Simulation summary

IrO2 (space group No. 136) by r²SCAN+D3 → local spin moment on Ir 0.00 Bohr magnetons